DFT results

MACE-MPA-0 (machine-learned potential) gives AlCuHfIr in F-43m a unit cell volume of 248.4 Å³ and a number of formula units Z of 4.
MACE-MPA-0 (machine-learned potential) gives Br6MgMn in P-1 a unit cell volume (Z = 1) of 222.5 Å³ and a volume per atom of 27.81 Å³.
rigid-ion Morse (force field) predicts that dilithium metasilicate in Cmc21 has a unit cell volume of 240.5 Å³ and a number of formula units Z of 4.
HSE12s predicts that Al2Cu in Pmmm (remark: doubtful: it relaxed to a cell whose proportions differ from the given one's by over 8%) has a unit cell volume of 88.04 Å³ and a number of atoms in the cell of 6.
r2SCAN predicts that AgAlSTe in Cc has a unit cell volume of 408.8 Å³, a number of atoms in the cell of 16 and a volume per atom of 25.55 Å³.
PBEsol predicts that HfZn3Al2Ga in C2/m has a unit cell volume of 245.6 Å³ and a number of formula units Z of 2.
r2SCAN gives CuNi2Y6 in Immm a unit cell volume (36 atoms) of 871.9 Å³ and a volume per atom of 24.22 Å³.
r2SCAN+rVV10 gives Co3Cs2S4 in Ibam a unit cell volume (36 atoms) of 860.0 Å³.
N12 predicts that ZrPdZn2 in Imm2 has a unit cell volume of 127.9 Å³ and a number of formula units Z of 2.
PET-OMAD-S (machine-learned potential) gives Heusler AlTaRu2 in Fm-3m a unit cell volume (Z = 4) of 229.2 Å³.
r2SCAN predicts that K3Ag2 in C2/c has a unit cell volume (Z = 4) of 759.8 Å³.
PBEsol predicts that chalcopyrite magnesium silicon diphosphide has a unit cell volume of 331.3 Å³ and a number of formula units Z of 4.
HSE06 gives Al4SbP3 in P21 a unit cell volume of 328.4 Å³ and a number of formula units Z of 2.
r2SCAN+U predicts that Tl2SnVF6 in Pmmn has a unit cell volume (Z = 2) of 364.0 Å³.
PBEsol predicts that Cd7S2Te5 in R3m has a unit cell volume (hexagonal axes, 42 atoms) of 1314 Å³.
r2SCAN+rVV10 gives GaBSb2 in P-6m2 a unit cell volume (4 atoms) of 111.7 Å³.
LDA predicts that CuSnBi in I4mm has a unit cell volume of 131.9 Å³ and a number of atoms in the cell of 6.
EAM (force field) predicts that B2 nickel monoaluminide in Pm-3m has a unit cell volume (Z = 1) of 26.65 Å³ and a volume per atom of 13.32 Å³.
PBEsol gives Mn2AuIn in P4/mmm a unit cell volume of 64.99 Å³ and a number of atoms in the cell of 4.
TPSS predicts that IrTa3 in Pm-3n has a unit cell volume of 136.0 Å³ and a number of atoms in the cell of 8.
r2SCAN gives keutschite (AgAsCu2S4) a unit cell volume of 311.1 Å³ and a number of formula units Z of 2.
r2SCAN+D3(BJ) predicts that SSb4Se3Te2 in R3m has a unit cell volume (hexagonal axes) of 847.8 Å³ and a number of formula units Z of 3.
r2SCAN predicts that IrNi in Pmma has a unit cell volume of 49.80 Å³ and a number of atoms in the cell of 4.
PET-OMat-S (machine-learned potential) predicts that Si7Sn in C2/m has a unit cell volume of 704.8 Å³, a number of formula units Z of 4 and a volume per atom of 22.02 Å³.
optB88-vdW predicts that AsNb2P in Imm2 has a unit cell volume of 137.8 Å³ and a number of formula units Z of 2.
PBEsol gives Rh2Tc in Cmcm a unit cell volume of 162.7 Å³ and a number of atoms in the cell of 12.
r2SCAN+rVV10 predicts that indium(II) telluride in Pnnm has a unit cell volume (Z = 4) of 252.4 Å³ and a volume per atom of 31.55 Å³.
r2SCAN predicts that AlSiO2N in Cc has a unit cell volume (20 atoms) of 201.6 Å³.
r2SCAN predicts that Ac2BiH3 in C2/m has a unit cell volume of 522.0 Å³ and a number of formula units Z of 4.
SevenNet-0 (machine-learned potential) predicts that Cd6S5Se in P3m1 has a unit cell volume of 322.2 Å³ and a number of atoms in the cell of 12.
MACE-MPA-0 (machine-learned potential) gives metallic silver a unit cell volume (4 atoms) of 72.07 Å³ and a volume per atom of 18.02 Å³.
r2SCAN predicts that K16O9 in I4/mmm has a unit cell volume of 1076 Å³, a number of atoms in the cell of 50 and a volume per atom of 21.51 Å³.